Simulation summary

Crystal & Space group & System & Method & net magnetic moment μ [μB/atom] \\
\hline
cubic lithium sulfide & - & - & r2SCAN & 0.00 \\
Co$_2$Pt$_2$NiAl (010) surface & C2/m & film 7.4 angstroms in thickness & r2SCAN & 0.81 \\
NbV$_5$(PO$_4$)$_6$ & P1 & - & r²SCAN+U & 0.06 \\
molybdenum diselenide (MoSe$_2$) & R$\bar{3}$m & fixed SnSe$_2$ cell & TASK & 0.67 \\
Rb2MoH4Br2 & I4/mmm & - & PBEsol+SOC & 0.22 \\
Nb2MoSe4S2 & R3m & - & r²SCAN+rVV10 & 0.00 \\
KCaVBr$_6$ & C2/c & - & r²SCAN+U+rVV10 & 0.22 \\
Sr$_2$La$_2$Bi$_3$ & I2$_1$3 & - & r²SCAN+rVV10 & 0.14 \\